Computed values

formula & symmetry & functional & remark & result \\
\hline
YAlTeS₂ & P3̄m1, no. 164 & HSE06+D3 & - & magnetic moment per formula unit 0.00 μB \\
GaAl2V3O12 & C2 & hybrid DFT (HSE06) & - & total spin moment per formula unit 0.00 μB \\
La₄Fe₃CoSn₄N₄ & I4̄2m, no. 121 & DFT (PBEsol) & another spin order may be lower & total magnetic moment per formula unit 7.16 μB \\
Sc₂InO & P6₃/mmc, no. 194 & DFT (r2SCAN) & - & total spin moment per formula unit 0.00 μB \\